DFT results

| Formula | Symmetry | System | Theory | Remark | Highest-frequency Γ mode without LO–TO splitting [cm-1] |
|---|---|---|---|---|---|
| Sr₂PbSnO₆ | #14 | - | r²SCAN | without LO-TO splitting | 673 |
| Ba₂TeI₂ | #166 | - | optB88-vdW | without LO-TO splitting | 119 |
| C₄Te₆ | #14 | P = 2 GPa | r2SCAN+D3(BJ) | without LO-TO splitting | 1416 |
| Zr₂Hf₃Ir | #166 | - | SevenNet-l3i5 (machine-learned potential) | without LO-TO splitting | 186 |
| VGeAs | I4mm | - | PET-OMAD-S (machine-learned potential) | without LO-TO splitting | 255 |
| arsenopyrite-type FeAsSe | - | - | r²SCAN | without LO-TO splitting | 346 |
| NbPt₆Ga | #123 | - | PBEsol | without LO-TO splitting | 218 |
| YNiSi₃ | #65 | - | r²SCAN | without LO-TO splitting | 483 |